DFT-r2SCAN run on InCr4Se8 (F-43m, #216) finished: Fermi-level density of states = 0.61 per eV per atom
DFT-r2SCAN run on Gd4MgIr (F-43m, #216) finished: Fermi-level density of states = 0.63 per eV per atom
DFT-r2SCAN run on SmNiGe (Pnma, #62) finished: Fermi-level density of states = 0.72 per eV per atom
DFT-r2SCAN run on Pd5Sn (C2/m, #12) finished: Fermi-level density of states = 0.55 per eV per atom
DFT-r2SCAN run on Ho4NiB14 (P4/mnc, #128) finished: Fermi-level density of states = 0.12 per eV per atom
DFT-r2SCAN run on Zr5Sn2C3 (R-3m) finished: Fermi-level density of states = 0.27 per eV per atom
DFT-r2SCAN run on Y2IrPtSi4 (Amm2, #38) finished: Fermi-level density of states = 0.32 per eV per atom
DFT-r2SCAN run on Sc4PdZnAl2 (R-3m, #166) finished: Fermi-level density of states = 0.47 per eV per atom